Simulation summary

Q: What does MACE-MPA-0 (machine-learned potential) give for Ca3MnGa3Ge2 (space group P-62m)?
A: The K0 is 47 GPa.

Q: What does r2SCAN+rVV10 give for Re2PS4I2(012) (space group P-1)?
A: The surface energy is 0.36 J m⁻².

Q: What does r2SCAN give for ordered Hf1.5Zr0.5C (space group R-3m)?
A: The K0 is 147 GPa.

Task: estimate the r2SCAN+U result for tetragonal SrCrO3 (space group P4/mmm).
Answer: distance between the nearest chromium and oxygen atoms 1.89 Å and distance between the nearest strontium and oxygen atoms 2.68 Å

Task: estimate the HSE06 result for Rb2Np3HfO12 (space group R-3m).
Answer: calculated minimum direct energy gap 3.49 eV

Task: estimate the HISS result for ScGe (scandium monogermanide) (space group Cmcm) (+3% shear deformation between [001] and [100]).
Answer: wavenumber of the lowest-lying optical phonon at the Brillouin zone centre (negative if imaginary) 119.0 1/cm

Task: estimate the HSE06 result for the Al_Zr–Si_Hf complex in ordered Hf0.5Zr0.5O2 (space group Pc) (compositionally ordered alloy) (remark: some electrons of Al_Zr–Si_Hf(-3) may be the host's own; some electrons of Si_Hf(-2) may be the host's own).
Answer: association energy ((Al_Zr–Si_Hf) (q = -3) from Al_Zr (q = -1) + Si_Hf (q = -2), positive = bound) -0.05 eV

Task: estimate the r2SCAN result for K2Hg(NO3)2 (space group C2/m).
Answer: valence band DOS mass 7.6 m_0, effective density of states for holes at T = 300 K 5.3e+20 per cm³ and splitting of the top two valence bands 0.27 eV

Q: What does r2SCAN give for KTbP4O12 (space group P2_1)?
A: The electron Fröhlich coupling constant is 2.92, the electron-polaron binding energy Eb is 173 meV, the electron-polaron mass m_pol is 0.98 m_0, the hole Fröhlich parameter αh is 8.77 and the mean polar LO phonon energy is 57 meV.

Q: What does HSE06 give for Sc4Au3In(11-20) (space group R-3m) (film 4.8 angstroms in thickness)?
A: The work function is 3.88 eV.

Q: What does r2SCAN give for Hf2PdGe2 (space group C2/m)?
A: The partial DOS of Hf 5d states at EF per eV and Hf atom is 0.77, the partial DOS of Pd 4d states at EF per eV and Pd atom is 0.21, the partial DOS of Ge 4s states at EF per eV and Ge atom is 0.010 and the partial DOS of Ge 4p states at EF per eV and Ge atom is 0.15.

Q: What does r2SCAN give for NaPaN2 (space group R-3m)?
A: The hull distance is 0.0 meV atom⁻¹, the atomisation energy per atom is 5.69 eV atom⁻¹, the D_calc is 7.53 g/cm³ and the formation enthalpy with spin-orbit coupling is -1.458 eV atom⁻¹.

Task: estimate the PBEsol+D3(BJ) result for CsAlSe2 (space group C2/c).
Answer: CBM effective mass 0.26 m_0

Task: estimate the r2SCAN+U result for MgMnP4O12 (space group C2/c).
Answer: average on-site force constant of Mg 148 N/m, average on-site force constant of Mn 160 N/m, average on-site force constant of P 1044 N/m and average on-site force constant of O 397 N/m

Q: What does r2SCAN+U give for NiAl2O4 (space group P4122) (at 600 K)?
A: The ω at 50% κph accumulation is 93 1/cm and the ω at 90% κph accumulation is 173 1/cm.

Task: estimate the r2SCAN+rVV10 shifted to the HSE06 gap result for RhSeBr (space group P2_1/m).
Answer: calculated absorption onset relative to the band gap 0.12 eV, direct-transition absorption onset at α = 10 × 10⁴ cm⁻¹ 2.28 eV, α_dir(589 nm) 7.1 per μm and maximum theoretical PV efficiency for a 0.5-micrometer-thick absorber (direct absorption only) 23.7 %

Q: What does r2SCAN+rVV10 give for CuAlSe2 (110) with a Si3Ge (112) [diamond structure (110)] overlayer (remark: not checked against measurements)?
A: The hole barrier from Si3Ge into CuAlSe2 is 0.48 eV and the electron barrier from CuAlSe2 into Si3Ge is -0.58 eV.

Task: estimate the r2SCAN result for MgRu6P4 (space group P-6m2).
Answer: Mg-site Vzz -0.11 ×10²¹ V/m², asymmetry parameter of the electric field gradient at Mg 0.00, absolute value of eQV_zz/h at the magnesium nucleus 0.547 MHz and highest Mg NQR frequency 0.164 MHz

Q: What does r2SCAN give for Ni2Nb9S6 (space group P-62m)?
A: The unscreened plasma frequency is 1.41 eV, the RMS Fermi velocity is 1.82 ×10⁵ m/s, the bulk resistivity × electron mean free path is 51.0 ×10⁻¹⁶ Ω m², the lowest plasma frequency ωp is 0.78 eV, the maximum plasma energy ħω_p is 2.18 eV and the electrical resistivity times electron mean free path (ρ·λ) for transport along the best axis is 23.3 ×10⁻¹⁶ Ω m².

Task: estimate the r2SCAN result for WNiPd (space group Cmcm).
Answer: average Bader charge of W 0.75 e, average Bader charge of Ni -0.35 e and average Bader charge of Pd -0.40 e

Q: What does LDA give for Ti2W2S5Se3 (space group Cm)?
A: The average DOS within approximately ±0.4 eV of the Fermi level is 0.560 states/eV per atom.

Task: estimate the r2SCAN+rVV10 result for KIF (space group I4/mmm).
Answer: splitting of the top two valence bands 1.33 eV

Task: estimate the r2SCAN result for Zr6Nb2O17 (space group C2).
Answer: linear pressure coefficient of Eg 2.5 meV/GPa, calculated ∂Eg/∂(ln V) -0.45 eV and incompressibility K 185 GPa

Task: estimate the HSE06 + SOC result for mobile electrons in ZnInPS (space group R3m).
Answer: thermopower at 600 K for a doping level of 1e+18 cm⁻³ -352 μV K⁻¹, thermopower at 600 K for a doping level of 1e+19 cm⁻³ -169 μV K⁻¹ and thermopower at 600 K for a doping level of 1e+20 cm⁻³ -54 μV K⁻¹

Q: What does r2SCAN + SOC give for CuAu-type In0.5Ga0.5P?
A: The undoped Seebeck coefficient at 900 K is -375 μV K⁻¹.

Task: estimate the r2SCAN + SOC result for electrons in CuScZrSe4 (space group Imma) (remark: The undoped crystal's own electrons and holes change the coefficient by 10 μV/K or more up to 10¹⁹ per cm³ at 300 K, up to 10²⁰ at 600 K and up to 10²⁰ at 900 K, and the second set's often at heavier doping and lower temperature too. Those values, of which some even have their sign reversed, hang on the overlap, and on giving electrons and holes the same relaxation time. r2SCAN can close a real gap. HSE06 gives these bands a gap of 0.31 eV).
Answer: thermopower at 900 K for a doping level of 1e+18 cm⁻³ 1 μV K⁻¹, thermopower at 900 K for a doping level of 1e+19 cm⁻³ -11 μV K⁻¹, thermopower at 900 K for a doping level of 1e+20 cm⁻³ -94 μV K⁻¹ and thermopower at 900 K for a doping level of 1e+21 cm⁻³ -100 μV K⁻¹

Task: estimate the r2SCAN result for Y6PdP2Se3 (space group C2/m).
Answer: resistivity × MFP, worst axis 36.6 ×10⁻¹⁶ Ω m²

Q: What does r2SCAN+U give for Ba2MgCoV2F14 (space group C2/c)?
A: The K0 is 68 GPa.

Q: What does r2SCAN give for delafossite copper aluminum oxide (space group R-3m) (temperature: 300)?
A: The phonon thermal conductivity κph in the direction where it is highest, from the Boltzmann equation with r2SCAN at 300 K is 72.13 W m-1 K-1, the average LTC at 300 K excluding isotope scattering, from r2SCAN Boltzmann transport calculations is 62.22 W m-1 K-1, the four-phonon (4ph) share of scattering among the phonons responsible for heat transport at 300 K from the Peierls–Boltzmann equation in r2SCAN is 10.2 %, the phonon mean free path at which the normalized cumulative κL reaches 0.5 (BTE with r2SCAN, T = 300 K) is 81.0 nm and the lattice thermal conductivity along [001] at 300 K obtained by solving the BTE with r2SCAN force constants is 72.13 W m-1 K-1.
In the lab, it shows a thermal conductivity of 3.5 W/(m K) (delafossite, 298 K, bulk material).

Q: What does HSE06 give for a Tb_Ca center in CaMgSi (calcium magnesium silicide) (space group Pnma) (remark: 4f levels left out)?
A: The (+/0) defect level above the top of the valence band is 0.28 eV and the (+/0) defect level below the bottom of the conduction band is 0.01 eV.

Q: What does PBEsol give for V5Ge(100) (space group Cmmm) (film 4.1 angstroms in thickness)?
A: The work function is 4.66 eV.

Q: What does r2SCAN+rVV10 give for Tl3GdS3 (space group P21/m)?
A: The hull distance is 0.0 meV atom⁻¹, the atomisation energy per atom is 4.09 eV atom⁻¹, the D_calc is 7.14 g/cm³ and the formation enthalpy with spin-orbit coupling is -1.098 eV atom⁻¹.